| formula | space group | system | theory | remark | result |
|---|---|---|---|---|---|
| FeRuO4 | P21/c | (001) surface, ending in 2 O over FeRu | DFT (r2SCAN) | - | surface energy σ 1.31 J/m2 |
| LaH2 on InAlAs2(110) | - | - | r2SCAN with HSE06 band edges | this method failed its lab check | Schottky barrier height for electrons 0.09 eV; Schottky barrier height for holes 1.27 eV |
| RbPdH3 | #194 | - | DFT (r2SCAN) | - | interband part of Im ε(ω) at a photon energy of 3 eV 0.20; interband part of Im ε(ω) at a photon energy of 5 eV 1.6 |
| ZnBeTe2 | #122 | - | r2SCAN+rVV10 | - | computed E_gap 2.31 eV |
| AgNb2PS10 | #15 | - | r2SCAN+rVV10 | - | mean Bader atomic volume of silver 20.1 Å³; mean Bader atomic volume of niobium 12.1 Å³; mean Bader atomic volume of phosphorus 9.9 Å³; mean Bader atomic volume of sulfur 24.7 Å³ |
| CrSnF4 | #15 | - | r2SCAN+U | - | Curie temp. 11 K; TMF 20 K; Curie–Weiss temperature 20 K; magnon bandwidth 4.8 meV; magnon stiffness constant D 5.5 meV Å²; A_exch 0.10 pJ/m |
| CoIr | Pnma | - | DFT (r2SCAN) | - | relative change in magnetic moment per unit volumetric strain, (dM/M)/(dV/V) 1.65; bulk modulus 266 GPa |
| SmPdHg | P-62m | - | DFT (r2SCAN) | - | mean Bader atomic volume of samarium 18.9 Å³; mean Bader atomic volume of palladium 22.5 Å³; mean Bader atomic volume of mercury 25.1 Å³ |